Calculated properties

We ran r²SCAN+rVV10 on SrHg (100) on dimolybdenum nitride (001) and found that its work of separation per unit area is 2.03 J/m2, its minimum atom–atom distance between film and substrate is 2.66 Å and its junction contact potential is 0.03 eV.
When R-3m CsICl2(01-12) on I-42d ZnSnP2(101) is calculated with r²SCAN+rVV10, the work of separation per unit area is 0.566 J/m2, the minimum atom–atom distance between film and substrate is 2.11 Å and the interface dipole potential step ΔV is -0.375 eV.
We ran r²SCAN+rVV10 on KPrO2 (10-14) on calcium titanate (010), lattice match 2 and found that its work of separation per unit area is 2.70 J/m2, its minimum atom–atom distance between film and substrate is 1.93 Å and its interface dipole potential step ΔV is -2.85 eV.
We ran r²SCAN+rVV10 on zirconium dodecaboride (111) on iron platinum (101) and found that its work of separation per unit area is 4.81 J/m2, its minimum atom–atom distance between film and substrate is 2.17 Å and its junction contact potential is 1.40 eV.